Computed values

| Compound | Space group | Functional | Result |
|---|---|---|---|
| monoclinic IrNiSe<sub>4</sub> | C2/m | r2SCAN+rVV10 | volume of the conventional unit cell (12 atoms) 229.0 Å³ |
| Ga3AlSb4 | R3m | PET-OMAD-S (machine-learned potential) | volume of the conventional unit cell (hexagonal axes) 687.9 Å³; number of formula units Z 3 |
| Ta5WMo4 | P4/mmm | r²SCAN | volume of the conventional unit cell (10 atoms) 166.7 Å³ |
| V2CN | P4/mmm | PBE | volume of the conventional unit cell (Z = 1) 35.67 Å³ |
| cubic Co<sub>2</sub>H<sub>6</sub>Sr | Fd-3m | r²SCAN | volume of the conventional unit cell (72 atoms) 577.4 Å³ |
| tetragonal BiCl<sub>6</sub>Y | P4/mmm | LDA | volume of the conventional unit cell 290.9 Å³; number of formula units Z 1; volume per atom 36.36 Å³ |
| cubic CIrSc<sub>3</sub> | Pm-3m | PBE | volume of the conventional unit cell 85.95 Å³; number of atoms in the cell 5 |
| trigonal Hg<sub>5</sub>S<sub>6</sub>W<sub>3</sub> | P31m | r2SCAN+rVV10 | volume of the conventional unit cell (14 atoms) 311.6 Å³ |
| monoclinic Cu<sub>2</sub>O<sub>6</sub>W | Pc | r²SCAN | volume of the conventional unit cell 878.4 Å³; number of atoms in the cell 72; volume per atom 12.20 Å³ |
| monoclinic Bi<sub>2</sub>FeO<sub>6</sub>Ru | C2/m | PBEsol | volume of the conventional unit cell (Z = 2) 242.3 Å³ |
| AgLiCdSiSe4 | I-4 | r²SCAN | volume of the conventional unit cell (Z = 2) 395.9 Å³ |
| tetragonal CrHf<sub>8</sub> | I4/mmm | HSE06 | volume of the conventional unit cell 389.8 Å³; number of formula units Z 2 |
| cubic Co<sub>3</sub>Mn | Pm-3m | SevenNet-l3i5 (machine-learned potential) | volume of the conventional unit cell (4 atoms) 42.17 Å³ |
| orthorhombic calcium orthostannate | Pbam | r²SCAN | volume of the conventional unit cell (14 atoms) 182.3 Å³ |
| orthorhombic Rh<sub>4</sub>RuV | Cmmm | r²SCAN | volume of the conventional unit cell 162.4 Å³; number of atoms in the cell 12 |
| rock-salt sodium chloride | Fm-3m | PBEsol | volume of the conventional unit cell (8 atoms) 175.1 Å³; volume per atom 21.89 Å³ |
| rhombohedral Br<sub>6</sub>CsOs | R-3m | vdW-DF2 | volume of the conventional unit cell (hexagonal axes) 924.6 Å³; number of formula units Z 3 |
| BiMg2Se3F | P-1 | r2SCAN+rVV10 | volume of the conventional unit cell (56 atoms) 1205 Å³; volume per atom 21.52 Å³ |
| Ga2TeSe2 | I41md | r²SCAN | volume of the conventional unit cell 583.4 Å³; number of formula units Z 4 |
| monoclinic FeNi | C2/m | PBEsol | volume of the conventional unit cell 86.42 Å³; number of atoms in the cell 8 |
| orthorhombic ordered In<sub>0.5</sub>Ga<sub>0.5</sub>Sb | Pmn2<sub>1</sub> | r²SCAN | volume of the conventional unit cell 255.1 Å³; number of atoms in the cell 8 |
| Ca2ScNbO6 | Pmm2 | MACE-MPA-0 (machine-learned potential) | volume of the conventional unit cell (Z = 1) 139.2 Å³ |
| NbW3TiN5 | No. 156 | MACE-MPA-0 (machine-learned potential) | volume of the conventional unit cell (Z = 1) 100.1 Å³; volume per atom 10.01 Å³ |
| rhombohedral ordered Hf<sub>0.5</sub>Zr<sub>0.5</sub>Ge | R-3m | r²SCAN | volume of the conventional unit cell (hexagonal axes, 12 atoms) 242.0 Å³; volume per atom 20.16 Å³ |
| Zr2Pd | Fmmm | HSE06 | volume of the conventional unit cell (Z = 4) 239.6 Å³ |
| trigonal ordered CdSe<sub>0.5</sub>Te<sub>0.5</sub> | P3m1 | r²SCAN | volume of the conventional unit cell (4 atoms) 128.1 Å³; volume per atom 32.03 Å³ |
| monoclinic BaFS | C2/m | r2SCAN+rVV10 | volume of the conventional unit cell 268.1 Å³; number of formula units Z 4 |
| hexagonal AlAuZr | P6<sub>3</sub>/mmc | PBEsol | volume of the conventional unit cell 107.3 Å³; number of atoms in the cell 6 |
| BaLa5Te8 | I-4 | r2SCAN+rVV10 | volume of the conventional unit cell (Z = 2) 929.3 Å³ |
| Sn8S3Se3Te2 | Pm | rev-vdW-DF2 | volume of the conventional unit cell 445.3 Å³; number of atoms in the cell 16 |
| monoclinic Cu<sub>2</sub>Fe<sub>4</sub>Pt<sub>3</sub> | C2/m | EAM (force field) | volume of the conventional unit cell 219.6 Å³; number of formula units Z 2 |
| orthorhombic Ni<sub>3</sub>RuV<sub>4</sub>Zr<sub>4</sub> | Amm2 | r²SCAN | volume of the conventional unit cell (24 atoms) 373.0 Å³ |